Formula & Space group & Functional & Result \\
\hline
KCdCl3 & Pnma & r2SCAN+rVV10 & electron effective mass for density of states calculations 0.44 m_e; N_c at room temperature 7.2e+18 per cm³; CB1–CB2 separation 0.51 eV; m_h* 2.9 m_e; density-of-states mass m_d* for holes 7.8 m_e; effective density of states in the valence band at room temperature 5.5e+20 per cm³ \\
ScSe2 & C2/m & DFT (r2SCAN) & electron effective mass for density of states calculations 0.91 m_e; N_c at room temperature 2.2e+19 per cm³; CB1–CB2 separation 0.66 eV; m_h* 0.43 m_e; density-of-states mass m_d* for holes 0.65 m_e; effective density of states in the valence band at room temperature 1.3e+19 per cm³ \\
GdYCu2O2S2 & P4mm & DFT (r2SCAN) & electron effective mass for density of states calculations 0.39 m_e; N_c at room temperature 6.2e+18 per cm³; energy difference from the first conduction band to the next with the same spin 0.45 eV; m_h* 1.2 m_e; density-of-states mass m_d* for holes 2.8 m_e; effective density of states in the valence band at room temperature 1.2e+20 per cm³ \\
KNaTaCl6 & P-31c & r2SCAN+rVV10 & electron effective mass for density of states calculations 3.4 m_e; N_c at room temperature 1.5e+20 per cm³; energy difference from the first conduction band to the next with the same spin 0.00 eV; opposite-spin CB edge relative to the overall CB minimum 0.41 eV; m_h* 5.9 m_e; density-of-states mass m_d* for holes 3.3 m_e \\
KAgSiAs2 & Cmme & r2SCAN+rVV10 & electron effective mass for density of states calculations 1.3 m_e; N_c at room temperature 3.9e+19 per cm³; CB1–CB2 separation 1.11 eV; m_h* 0.27 m_e; density-of-states mass m_d* for holes 0.53 m_e; effective density of states in the valence band at room temperature 9.6e+18 per cm³ \\
ZnF2 & P42/nmc & DFT (r2SCAN) & electron effective mass for density of states calculations 0.44 m_e; N_c at room temperature 7.3e+18 per cm³; CB1–CB2 separation 4.19 eV; m_h* 2.6 m_e; density-of-states mass m_d* for holes 7.2 m_e; effective density of states in the valence band at room temperature 4.9e+20 per cm³ \\
RbTl2BiBr6 & R3 & r2SCAN+rVV10 & electron effective mass for density of states calculations 1.8 m_e; N_c at room temperature 6e+19 per cm³; CB1–CB2 separation 0.35 eV; m_h* 4.2 m_e; density-of-states mass m_d* for holes 5.1 m_e; effective density of states in the valence band at room temperature 2.9e+20 per cm³ \\
AcFeN2 & P3121 & DFT (r2SCAN) & electron effective mass for density of states calculations 2.3 m_e; N_c at room temperature 8.7e+19 per cm³; energy difference from the first conduction band to the next with the same spin 0.00 eV; m_h* 5.9 m_e; density-of-states mass m_d* for holes 15 m_e; effective density of states in the valence band at room temperature 1.5e+21 per cm³ \\
NaBi(SeO4)2 & C2/m & DFT (r2SCAN) & electron effective mass for density of states calculations 0.79 m_e; N_c at room temperature 1.8e+19 per cm³; CB1–CB2 separation 0.83 eV; m_h* 3.2 m_e; density-of-states mass m_d* for holes 8.1 m_e; effective density of states in the valence band at room temperature 5.8e+20 per cm³ \\
MnNbO4 & P2/c & r2SCAN+U & electron effective mass for density of states calculations 1.5 m_e; N_c at room temperature 4.4e+19 per cm³; energy difference from the first conduction band to the next with the same spin 0.23 eV; m_h* 1.1 m_e; density-of-states mass m_d* for holes 1.5 m_e; effective density of states in the valence band at room temperature 4.4e+19 per cm³ \\
Na3NpZr2N6 & C2/m & DFT (r2SCAN) & electron effective mass for density of states calculations 10 m_e; N_c at room temperature 8.3e+20 per cm³; CB1–CB2 separation 0.44 eV; m_h* 2.3 m_e; density-of-states mass m_d* for holes 3.2 m_e; effective density of states in the valence band at room temperature 1.5e+20 per cm³ \\
Rb5InBr6 & C2/m & r2SCAN+rVV10 & electron effective mass for density of states calculations 1.0 m_e; N_c at room temperature 2.7e+19 per cm³; CB1–CB2 separation 0.40 eV; m_h* 6.6 m_e; density-of-states mass m_d* for holes 8.6 m_e; effective density of states in the valence band at room temperature 6.3e+20 per cm³ \\
AgCrF4 & P21/c & r2SCAN+U & electron effective mass for density of states calculations 2.7 m_e; N_c at room temperature 1.1e+20 per cm³; energy difference from the first conduction band to the next with the same spin 0.38 eV; opposite-spin CB edge relative to the overall CB minimum 0.65 eV; m_h* 3.4 m_e; density-of-states mass m_d* for holes 2.3 m_e \\
Cs2PbBr2Cl4 & I4/mmm & r2SCAN+rVV10 & electron effective mass for density of states calculations 0.39 m_e; N_c at room temperature 6e+18 per cm³; m_h* 1.8 m_e; density-of-states mass m_d* for holes 4.8 m_e; effective density of states in the valence band at room temperature 2.7e+20 per cm³; energy separation ΔE to the next valence band 0.00 eV \\
Y7FeI12 & R-3 & r2SCAN+rVV10 & electron effective mass for density of states calculations 2.8 m_e; N_c at room temperature 1.1e+20 per cm³; energy difference from the first conduction band to the next with the same spin 0.01 eV; opposite-spin CB edge relative to the overall CB minimum 0.05 eV; m_h* 2.1 m_e; density-of-states mass m_d* for holes 2.4 m_e \\
MgCd3(CO3)4 & R-3 & DFT (r2SCAN) & electron effective mass for density of states calculations 0.86 m_e; N_c at room temperature 2e+19 per cm³; CB1–CB2 separation 0.19 eV; m_h* 3.6 m_e; density-of-states mass m_d* for holes 12 m_e; effective density of states in the valence band at room temperature 1e+21 per cm³ \\
Rb2Tl2Se3 & C2/m & r2SCAN+rVV10 & electron effective mass for density of states calculations 1.1 m_e; N_c at room temperature 3.1e+19 per cm³; CB1–CB2 separation 1.76 eV; m_h* 1.1 m_e; density-of-states mass m_d* for holes 3.7 m_e; effective density of states in the valence band at room temperature 1.8e+20 per cm³ \\
Na2BiCuF8 & P-1 & DFT (r2SCAN) & electron effective mass for density of states calculations 9.9 m_e; N_c at room temperature 7.9e+20 per cm³; CB1–CB2 separation 3.75 eV; m_h* 2.9 m_e; density-of-states mass m_d* for holes 4.6 m_e; effective density of states in the valence band at room temperature 2.4e+20 per cm³ \\
HgGeWO6 & P312 & DFT (r2SCAN) & electron effective mass for density of states calculations 0.80 m_e; N_c at room temperature 1.8e+19 per cm³; CB1–CB2 separation 0.58 eV; m_h* 1.0 m_e; density-of-states mass m_d* for holes 1.7 m_e; effective density of states in the valence band at room temperature 5.4e+19 per cm³ \\
Rb3WI2F6 & C2/m & r2SCAN+U & electron effective mass for density of states calculations 13 m_e; N_c at room temperature 1.2e+21 per cm³; energy difference from the first conduction band to the next with the same spin 0.00 eV; opposite-spin CB edge relative to the overall CB minimum 0.48 eV; m_h* 3.4 m_e; density-of-states mass m_d* for holes 4.0 m_e \\
Cs2RbMgF5 & Immm & DFT (r2SCAN) & electron effective mass for density of states calculations 0.57 m_e; N_c at room temperature 1.1e+19 per cm³; CB1–CB2 separation 0.28 eV; m_h* 7.2 m_e; density-of-states mass m_d* for holes 15 m_e; effective density of states in the valence band at room temperature 1.4e+21 per cm³ \\
C16H15N3O5 & P-1 & r2SCAN+rVV10 & electron effective mass for density of states calculations 11 m_e; N_c at room temperature 9.6e+20 per cm³; CB1–CB2 separation 0.01 eV; m_h* 10 m_e; density-of-states mass m_d* for holes 7.8 m_e; effective density of states in the valence band at room temperature 5.4e+20 per cm³ \\
C12H8Br2O2S & C2/c & r2SCAN+rVV10 & electron effective mass for density of states calculations 7.3 m_e; N_c at room temperature 5e+20 per cm³; CB1–CB2 separation 0.00 eV; m_h* 4.3 m_e; density-of-states mass m_d* for holes 9.9 m_e; effective density of states in the valence band at room temperature 7.8e+20 per cm³ \\
Cu2InGaTe2Se2 & C2 & r2SCAN+rVV10 & electron effective mass for density of states calculations 0.062 m_e; N_c at room temperature 3.9e+17 per cm³; CB1–CB2 separation 1.30 eV; m_h* 0.57 m_e; density-of-states mass m_d* for holes 0.95 m_e; effective density of states in the valence band at room temperature 2.3e+19 per cm³ \\